Computed values

At the AFQMC on the volume (with the RPA's size correction and r2SCAN's curve) level, ThScAu₂InSn [P4̄m2, No. 115] shows a volume by AFQMC of 24.53 Å³ per atom and a bulk modulus by AFQMC of 109 GPa.